Calculations on Cu₂Y₃Na₁₅ [P4/mmm] with r2SCAN meta-GGA yield a unit cell volume of 662.4 Å³, a number of formula units Z of 1 and a volume per atom of 33.12 Å³.

With r2SCAN meta-GGA, we obtain for Ba3VO5 [I4/mcm] a unit-cell volume (Z = 4) of 627.6 Å³.

With DFT (PBEsol), we obtain for In₂Ir₃Zr₂ [Cm] a cell volume V (Z = 2) of 260.0 Å³ and a volume per atom of 18.57 Å³.

Calculations on Sn₂InAg₄Sb [I4/mmm] with GAM yield a volume of the unit cell (16 atoms) of 440.1 Å³ and a volume per atom of 27.50 Å³.

Calculations on Al₆P₅As [C222] with DFT-LDA yield a unit cell volume of 488.8 Å³ and a number of formula units Z of 2.

With DFT (PBEsol), we obtain for NaBiTi2O6 [P4mm] a unit cell volume (10 atoms) of 122.0 Å³ and a volume per atom of 12.20 Å³.

With r2SCAN+rVV10, we obtain for BiSr₂NaO [P4/mmm] a volume of the unit cell of 124.7 Å³ and a number of formula units Z of 1.

With SevenNet-l3i5 (machine-learned potential), we obtain for Zr₂GeSiO₈ [I-4] a unit cell volume of 252.0 Å³ and a number of formula units Z of 2.

With r2SCAN meta-GGA, we obtain for TaRuBa₂O₆ [Fm-3m] a volume of the unit cell of 532.8 Å³ and a number of atoms in the cell of 40.

Calculations on wolframite-type manganese(II) molybdate with r2SCAN+D3 (remark: D3 may have made this false) yield a unit cell volume (12 atoms) of 132.6 Å³.

Calculations on B₂Al₂NP₃ [P3m1] with WC yield a unit-cell volume (8 atoms) of 106.8 Å³ and a volume per atom of 13.36 Å³.

Calculations on SnCdPAs [R3m] with DFT (PBEsol) yield a unit cell volume (hexagonal axes) of 321.9 Å³ and a number of atoms in the cell of 12.